{"formula": "C26H36NiO4P2", "sg": "P-1", "xc": "r2SCAN+rVV10", "zz component of the Ni electric-field-gradient tensor in its principal axis system [×10²¹ V/m²]": 2.27, "Ni-site field-gradient asymmetry parameter": 0.91, "abs(CQ) for Ni [MHz]": 8.89, "frequency of the uppermost Ni NQR line [MHz]": 5.02, "zz component of the P electric-field-gradient tensor in its principal axis system [×10²¹ V/m²]": -10.8, "P-site field-gradient asymmetry parameter": 0.09}
{"formula": "Ca2Ag4ZnAl3", "sg": "P-4m2", "xc": "r²SCAN", "zz component of the Ca electric-field-gradient tensor in its principal axis system [×10²¹ V/m²]": 0.84, "Ca-site field-gradient asymmetry parameter": 0.27, "abs(CQ) for Ca [MHz]": 0.833, "frequency of the uppermost Ca NQR line [MHz]": 0.177, "zz component of the Zn electric-field-gradient tensor in its principal axis system [×10²¹ V/m²]": 1.59, "Zn-site field-gradient asymmetry parameter": 0.00}
{"formula": "Nb6SnSb", "sg": "Pm-3", "xc": "r²SCAN", "zz component of the Nb electric-field-gradient tensor in its principal axis system [×10²¹ V/m²]": 3.70, "Nb-site field-gradient asymmetry parameter": 0.48, "abs(CQ) for Nb [MHz]": 28.6, "frequency of the uppermost Nb NQR line [MHz]": 4.68, "zz component of the Sn electric-field-gradient tensor in its principal axis system [×10²¹ V/m²]": 0.00, "zz component of the Sb electric-field-gradient tensor in its principal axis system [×10²¹ V/m²]": 0.00}
{"formula": "Ca2Fe2Co3C4", "sg": "Fmmm", "xc": "r²SCAN", "zz component of the C electric-field-gradient tensor in its principal axis system [×10²¹ V/m²]": 1.19, "C-site field-gradient asymmetry parameter": 0.48}
{"formula": "CsAgHfCl6", "sg": "P-31c", "xc": "r2SCAN+rVV10", "zz component of the Cs electric-field-gradient tensor in its principal axis system [×10²¹ V/m²]": -5.29, "Cs-site field-gradient asymmetry parameter": 0.00, "abs(CQ) for Cs [MHz]": 0.439, "frequency of the uppermost Cs NQR line [MHz]": 0.094, "zz component of the Ag electric-field-gradient tensor in its principal axis system [×10²¹ V/m²]": 1.69, "Ag-site field-gradient asymmetry parameter": 0.00}
{"formula": "Cr2Ni5Rh2", "sg": "P-1", "xc": "r²SCAN", "zz component of the Cr electric-field-gradient tensor in its principal axis system [×10²¹ V/m²]": -1.46, "Cr-site field-gradient asymmetry parameter": 0.67, "abs(CQ) for Cr [MHz]": 5.30, "frequency of the uppermost Cr NQR line [MHz]": 2.84, "zz component of the Rh electric-field-gradient tensor in its principal axis system [×10²¹ V/m²]": 3.37, "Rh-site field-gradient asymmetry parameter": 0.52}
{"formula": "Zr9Re4P", "sg": "P63/mmc", "xc": "r²SCAN", "zz component of the P electric-field-gradient tensor in its principal axis system [×10²¹ V/m²]": -2.35, "P-site field-gradient asymmetry parameter": 0.00}
{"formula": "Mg4B6O12Se", "sg": "I-43m", "xc": "r²SCAN", "zz component of the Mg electric-field-gradient tensor in its principal axis system [×10²¹ V/m²]": 0.24, "Mg-site field-gradient asymmetry parameter": 0.00, "abs(CQ) for Mg [MHz]": 1.16, "frequency of the uppermost Mg NQR line [MHz]": 0.347, "zz component of the B electric-field-gradient tensor in its principal axis system [×10²¹ V/m²]": -0.135, "B-site field-gradient asymmetry parameter": 0.00}
{"formula": "CsTl2YI6", "sg": "R3", "xc": "r2SCAN+rVV10", "zz component of the Cs electric-field-gradient tensor in its principal axis system [×10²¹ V/m²]": 3.54, "Cs-site field-gradient asymmetry parameter": 0.00, "abs(CQ) for Cs [MHz]": 0.293, "frequency of the uppermost Cs NQR line [MHz]": 0.063, "zz component of the Y electric-field-gradient tensor in its principal axis system [×10²¹ V/m²]": -0.83, "Y-site field-gradient asymmetry parameter": 0.00}
{"formula": "TiVAl", "sg": "P63/mmc", "xc": "r²SCAN", "zz component of the Ti electric-field-gradient tensor in its principal axis system [×10²¹ V/m²]": -0.90, "Ti-site field-gradient asymmetry parameter": 0.00, "abs(CQ) for Ti [MHz]": 5.38, "frequency of the uppermost Ti NQR line [MHz]": 1.15, "zz component of the V electric-field-gradient tensor in its principal axis system [×10²¹ V/m²]": 4.85, "V-site field-gradient asymmetry parameter": 0.00}
{"formula": "C24H40O2", "sg": "P-1", "xc": "r2SCAN+rVV10", "zz component of the O electric-field-gradient tensor in its principal axis system [×10²¹ V/m²]": -17.5, "O-site field-gradient asymmetry parameter": 0.90, "abs(CQ) for O [MHz]": 10.8, "frequency of the uppermost O NQR line [MHz]": 2.91}
{"formula": "skutterudite LaOs4As12", "xc": "r²SCAN", "zz component of the La electric-field-gradient tensor in its principal axis system [×10²¹ V/m²]": 0.00, "zz component of the As electric-field-gradient tensor in its principal axis system [×10²¹ V/m²]": -14.9, "As-site field-gradient asymmetry parameter": 0.44, "abs(CQ) for As [MHz]": 112, "frequency of the uppermost As NQR line [MHz]": 57.8}
{"formula": "C9H10AsNO4", "sg": "P-1", "xc": "r2SCAN+rVV10", "zz component of the As electric-field-gradient tensor in its principal axis system [×10²¹ V/m²]": -9.15, "As-site field-gradient asymmetry parameter": 0.80, "abs(CQ) for As [MHz]": 68.8, "frequency of the uppermost As NQR line [MHz]": 37.9, "zz component of the N electric-field-gradient tensor in its principal axis system [×10²¹ V/m²]": -6.07, "N-site field-gradient asymmetry parameter": 0.54}
{"formula": "KAg2IrF8", "sg": "P2/m", "xc": "r²SCAN", "zz component of the K electric-field-gradient tensor in its principal axis system [×10²¹ V/m²]": -2.40, "K-site field-gradient asymmetry parameter": 0.37, "abs(CQ) for K [MHz]": 3.50, "frequency of the uppermost K NQR line [MHz]": 1.79, "zz component of the Ag electric-field-gradient tensor in its principal axis system [×10²¹ V/m²]": 5.63}
{"formula": "BaSr2Au", "sg": "Cmcm", "xc": "r2SCAN+rVV10", "zz component of the Ba electric-field-gradient tensor in its principal axis system [×10²¹ V/m²]": -7.02, "Ba-site field-gradient asymmetry parameter": 0.57, "abs(CQ) for Ba [MHz]": 40.0, "frequency of the uppermost Ba NQR line [MHz]": 21.1, "zz component of the Sr electric-field-gradient tensor in its principal axis system [×10²¹ V/m²]": 1.58, "Sr-site field-gradient asymmetry parameter": 0.17}
{"formula": "Cs2AgMnCl5", "sg": "Cmc21", "xc": "r2SCAN+U+rVV10", "zz component of the Ag electric-field-gradient tensor in its principal axis system [×10²¹ V/m²]": 5.52, "Ag-site field-gradient asymmetry parameter": 0.57, "zz component of the Mn electric-field-gradient tensor in its principal axis system [×10²¹ V/m²]": -2.62, "Mn-site field-gradient asymmetry parameter": 0.00, "abs(CQ) for Mn [MHz]": 20.9, "frequency of the uppermost Mn NQR line [MHz]": 6.27}